Computed values

| crystal | space group | method | result |
|---|---|---|---|
| La2TiAu3Al4 | P-4m2 | DFT-r2SCAN | asymmetry parameter of the electric field gradient at La 1; unsigned quadrupole coupling constant (QCC) of La 29.9 MHz; highest NQR transition frequency for La 5.72 MHz; Ti-site V_zz -2.83 ×10²¹ V/m²; asymmetry parameter of the electric field gradient at Ti 0.00 |
| YAsTe | P4/nmm | PET-OMat-S (machine-learned potential) | lowest zone-center optical phonon frequency (negative if imaginary) -72.12 1/cm |